## InGa7Sb8 (F-43m), interstitial S
r2SCAN+rVV10 results
remark: with the framework broken
Eb of one added S atom: -0.77 eV